{"formula": "pyrochlore calcium pyroantimonate", "xc": "r2SCAN", "electron Frohlich coupling": 1.31, "electron polaron binding [meV]": 93, "electron polaron mass [m_e]": 0.37, "hole Frohlich coupling": 4.02, "hole polaron binding [meV]": 298, "hole polaron mass [m_e]": 8.2}
{"formula": "CaTe2O5", "sg": "P2_1/c", "xc": "r2SCAN", "electron Frohlich coupling": 3.56, "electron polaron binding [meV]": 178, "electron polaron mass [m_e]": 2.2, "hole Frohlich coupling": 6.65, "mean longitudinal polar phonon [meV]": 47}
{"formula": "Te2SO7", "sg": "Pmn2_1", "xc": "r2SCAN+rVV10 and r2SCAN", "electron Frohlich coupling": 3.02, "electron polaron binding [meV]": 162, "electron polaron mass [m_e]": 1.6, "hole Frohlich coupling": 4.85, "hole polaron binding [meV]": 272, "hole polaron mass [m_e]": 9.5}